Formula; Space group; System; Method; Remark; Electron v_d,max [10⁷ cm/s]; Field strength at which the electron drift velocity rises to 90% of its maximum [kV/cm]; Field E_peak of maximum electron drift velocity [kV/cm]; Percentage fall in electron velocity from its maximum on doubling the field [%]; Electron drift velocity at 300 kV/cm [10⁷ cm/s]; Average energy per electron in an electric field of 300 kV/cm [eV]
MgHfN2; I41/amd; bands: hse06, direction: fastest, kelvin: 300, field: 300, length: 50, mass: 0.228; ensemble Monte Carlo (on r2SCAN's valleys corrected by HSE06, with an input set by hand); with an input chosen by hand; 2.47; 220; 330; 25; 2.45; 0.237